Within r2SCAN+rVV10, PuBr3-type neodymium bromide is found to have an elastic modulus c44 of 8.1 GPa, an elastic modulus c55 of 25.7 GPa and an elastic modulus c66 of 12.4 GPa.

intermetallic LaPd₂Sn₂ (P2₁/m) was studied in DFT-r2SCAN, where its per-atom electron population of the occupied La(5d) states equals 2.0, its band center ε_5d − EF of occupied La states equals -2.17 eV, its per-atom electron population of the occupied La(4f) states equals 0.2, its band center ε_4f − EF of occupied La states equals -1.69 eV, its per-atom electron population of the occupied Pd(4d) states equals 9.3 and its band center ε_4d − EF of occupied Pd states equals -3.37 eV.

Within SevenNet-l3i5 (machine-learned potential), scandium palladium copper germanide (ScPdCuGe₂) (I-4m2) (ε_biax = -1.2% in the (001) plane) (remark: without LO-TO splitting) is found to have a highest Γ-point phonon frequency of 305 cm⁻¹.

Within DFT-r2SCAN, Pd12Cu6Sn (R-3) is found to have a per-atom electron population of the occupied Pd(4d) states of 9.4, a band center ε_4d − EF of occupied Pd states of -2.63 eV, a per-atom electron population of the occupied Cu(3d) states of 9.8, a band center ε_3d − EF of occupied Cu states of -2.12 eV, a per-atom electron population of the occupied Sn(5s) states of 1.3 and a band center ε_5s − EF of occupied Sn states of -8.46 eV.